Calculated properties

Task: estimate the r2SCAN+D3(BJ) result for Mo2S5SeTi [P3m1].
Answer: unit cell volume 167.0 Å³ and number of atoms in the cell 9

Q: What does r2SCAN meta-GGA give for Ba3TeO6 [R-3]?
A: The unit cell volume (hexagonal axes) is 1124 Å³ and the number of formula units Z is 6.

Task: estimate the PET-OMAD-S+D3(BJ) (machine-learned potential) result for Br2HfSe2 [P-1].
Answer: unit cell volume 248.8 Å³, number of formula units Z 2 and volume per atom 24.88 Å³

Q: What does DFT (PBEsol) give for Al5GaP6 [C222]?
A: The unit cell volume is 489.9 Å³ and the number of formula units Z is 2.

Q: What does DFT (PBEsol) give for C2CuGaNb4 [P-6m2]?
A: The unit cell volume is 111.3 Å³ and the number of formula units Z is 1.

Task: estimate the DFT (PBE) result for GePb2Si5 [Cm].
Answer: unit cell volume 406.1 Å³, number of atoms in the cell 16 and volume per atom 25.38 Å³

Q: What does r2SCAN+U give for F6MnV [R-3]?
A: The unit cell volume (hexagonal axes, 24 atoms) is 316.3 Å³.

Q: What does r2SCAN meta-GGA give for B16FeMn3 [P2/m]?
A: The unit cell volume (Z = 1) is 143.6 Å³ and the volume per atom is 7.180 Å³.

Q: What does r2SCAN meta-GGA give for CuGaSTe [Cc]?
A: The unit cell volume (16 atoms) is 361.6 Å³.

Task: estimate the r2SCAN+rVV10 result for NbMnIrNi [Pmmm].
Answer: unit cell volume 54.68 Å³ and number of atoms in the cell 4

Task: estimate the PET-OMat-S (machine-learned potential) result for CuAu-ordered AsGa2P [P-4m2].
Answer: unit cell volume 89.15 Å³ and number of formula units Z 1

Task: estimate the r2SCAN+rVV10 result for KBa2CrTe5 [Amm2].
Answer: unit cell volume (36 atoms) 1191 Å³

Task: estimate the r2SCAN+rVV10 result for BiCl6Y [R3].
Answer: unit cell volume (hexagonal axes) 729.4 Å³, number of atoms in the cell 24 and volume per atom 30.39 Å³

Task: estimate the MACE-MPA-0 (machine-learned potential) result for Li2PdI6 [I4/mmm] (remark: doubtful: it relaxed to a cell whose proportions differ from the given one's by over 8%).
Answer: unit cell volume (18 atoms) 641.7 Å³

Q: What does DFT (PBEsol) give for Al2BaSe2Te2 [Pnc2]?
A: The unit cell volume is 433.5 Å³ and the number of formula units Z is 2.

Q: What does DFT (PBEsol) give for K2LiAs [R3m] (remark: doubtful: two programs disagree under PBEsol)?
A: The unit cell volume (hexagonal axes) is 349.3 Å³, the number of atoms in the cell is 12 and the volume per atom is 29.11 Å³.

Task: estimate the DFT (PBEsol) result for Nb5Pt3 [Cmmm].
Answer: unit cell volume 263.1 Å³, number of atoms in the cell 16 and volume per atom 16.45 Å³

Q: What does r2SCAN+rVV10 give for titanium diselenide [R-3m]?
A: The unit cell volume (hexagonal axes) is 403.5 Å³ and the number of atoms in the cell is 18.

Task: estimate the DFT (PBEsol) result for FePtNi14 [Amm2].
Answer: unit cell volume (Z = 2) 345.7 Å³ and volume per atom 10.80 Å³

Q: What does r2SCAN+rVV10 give for Hf2O7Sr3 [Ccce]?
A: The unit cell volume is 692.2 Å³, the number of formula units Z is 4 and the volume per atom is 14.42 Å³.

Q: What does r2SCAN+rVV10 give for Nb3NiO8 [Cm]?
A: The unit cell volume is 311.3 Å³, the number of atoms in the cell is 24 and the volume per atom is 12.97 Å³.

Task: estimate the PET-OMat-S (machine-learned potential) result for LaMnSi [P4/nmm].
Answer: unit cell volume 124.5 Å³, number of atoms in the cell 6 and volume per atom 20.76 Å³

Q: What does DFT-LDA give for Ga3LaPd [I-4m2]?
A: The unit cell volume is 186.4 Å³ and the number of formula units Z is 2.

Q: What does DFT (PBEsol) give for Ba5SSe3Te [Cm]?
A: The unit cell volume is 715.7 Å³ and the number of formula units Z is 2.